Calculated properties

Compound  Space group  Functional  Result
Ca5Pd2Au  I4/mcm  r2SCAN meta-GGA  energy above the convex hull 0.0 meV per atom; cohesive energy E_c 3.39 eV/atom; D(E_F) 0.61 per eV per atom; unrenormalized Sommerfeld coefficient γ_0 11.60 mJ/(mol K²); mass per unit volume 4.76 g/cm3; spin-orbit-corrected formation energy per atom -0.638 eV/atom
In₅AgPd₂Ca₂  P4/mbm  r2SCAN meta-GGA  energy above the convex hull 78 meV per atom; cohesive energy E_c 3.24 eV/atom; D(E_F) 0.42 per eV per atom; unrenormalized Sommerfeld coefficient γ_0 10.0 mJ/(mol K²); mass per unit volume 7.23 g/cm3